Calculated properties

Crystal; Space group; Method; Result
ZrMgBi₂O₆; R3; DFT-r2SCAN; "G-modulus 33.7 GPa; Young's modulus (Y) 89.2 GPa; ν 0.32; calculated density 7.63 g/cm3; hydrostatic bulk modulus 81.5 GPa; universal anisotropy 3.9"
CaTi2IrO8; Cmmm; DFT-r2SCAN; compression modulus 192 GPa